HSE06 hybrid DFT run on CuBO2 delafossite finished: calculated VBM–CBM gap = 2.97 eV
r2SCAN meta-GGA run on cubic ZnPd2Zr (space group Fm-3m, cubic) finished: shear modulus G = 25 GPa, elastic modulus (E) = 70 GPa